Simulation summary

PBEsol+DMFT predicts that MnTi₂ in I4/mmm has a highest long-lived on-site d-electron moment in the paramagnetic (PM) phase of 0.271 μ_B, a maximum instantaneous local moment of a d shell of 1.850 μ_B and a quasiparticle mass enhancement factor m*/m_b of 1.244.
r²SCAN predicts that Hf₂N in P4₂/mnm has a density of 13.37 g cm⁻³, a crystal binding energy relative to isolated atoms of 7.19 eV per atom and a total DOS at the Fermi energy of 0.403 per eV per atom.
HSE gives Ga₅In₂As₇ in R3m a theoretical band gap E_g of 0.64 eV.
HSE06 + SOC gives BaTeSe in Imm2 an intrinsic S at T = 300 K (DOS scattering model) of -5 μV K⁻¹, an intrinsic S at T = 600 K (DOS scattering model) of -22 μV K⁻¹ and an intrinsic S at T = 900 K (DOS scattering model) of -40 μV K⁻¹.
r2SCAN+rVV10 gives hexagonal MoSe₂ (0001) with a B2 ThTe (100) overlayer (remark: this method failed a lab check: work of separation) a separation work of 1.68 J/m².
r²SCAN predicts that Mo₂WSc in Imm2 has a Sc 3d PDOS at E_F (states/eV/Sc atom) of 0.57, a W 5d PDOS at E_F (states/eV/W atom) of 0.56 and a Mo 4d PDOS at E_F (states/eV/Mo atom) of 0.77.
r²SCAN predicts that AuPd₄Te in Cmmm has an average interband ε₂ between 800 and 2500 nm of 40.
r²SCAN gives Al₂CuTi in P4/mmm a Cu quadrupolar coupling constant C_Q (absolute value) of 18.5 MHz, a maximum copper nuclear quadrupole resonance (NQR) frequency of 9.27 MHz, an electric field gradient (EFG) V_zz at aluminum nuclei of 2.24 ×10²¹ V/m², a η of the EFG at Al of 0.03, an Al quadrupolar coupling constant C_Q (absolute value) of 7.94 MHz and a maximum aluminum nuclear quadrupole resonance (NQR) frequency of 2.38 MHz.
r²SCAN gives PdSbO₄ in I4₁md a Pd local moment of 0.66 μ_B.
r²SCAN predicts that Al₅Cu₆Y in Fddd has an interband part of Im ε(ω) at a photon energy of 0.5 eV of 67, an interband part of Im ε(ω) at a photon energy of 0.75 eV of 50, an interband part of Im ε(ω) at a photon energy of 1 eV of 43, an interband part of Im ε(ω) at a photon energy of 1.25 eV of 40, an interband part of Im ε(ω) at a photon energy of 1.5 eV of 32 and an interband part of Im ε(ω) at a photon energy of 2 eV of 25.
r²SCAN gives a Sb-for-Ge substitution (SbGe) in stannite CdCu₂GeSe₄ in I4̄2m (substituted fraction x = 1/4) an energy of substitution of 1.08 eV.
HSE gives LiCsGeF₆ in P312 a min. optical phonon freq. at Γ (imag. as negative) of 47.58 cm-1.
MACE-MPA-0+D3(BJ) (machine-learned potential) predicts that AlGa₇Te₃Se₅ in P3m1 (-0.75% isotropic strain within the (0001) plane) has an energy difference ΔE with respect to the unstrained lattice of 0.786 meV per atom and a mean biaxial stress (tension positive) of -0.643 GPa.
r²SCAN predicts that Cu2Au2Sn in P4/mbm has an unscreened Drude plasma energy of 5.87 eV, a minimum unscreened ħω_p over polarizations of 5.47 eV, a lowest-energy plasmon of 12.20 eV, a −ε_1/ε_2 at 633 nm of 1.0, a solar absorptance of an opaque sample of 26 % and a luminous transmittance of a 10 nm thick film of 22 %.
SevenNet-l3i5+D3(BJ) (machine-learned potential) gives Sr2PtH4 in I4/mmm a mean atomic volume of 14.1 Å3/atom.
LDA predicts that Ga₃Zn₃Ag₂ in R32 has a ΔH_f of -0.01 eV per atom.